{"formula": "Ca5Te4S", "sg": "Immm", "xc": "r2SCAN + SOC", "thermopower S (undoped, b direction, 900 K) [μV K⁻¹]": -360, "thermopower S (undoped, c direction, 900 K) [μV K⁻¹]": -395}
{"formula": "InCdLiSe3", "sg": "Cm", "case": "+1% equibiaxial strain in (010)", "xc": "MACE-MPA-0 (machine-learned potential)", "strain energy [meV/atom]": 1.014, "mean biaxial stress (tension positive) [GPa]": 0.578}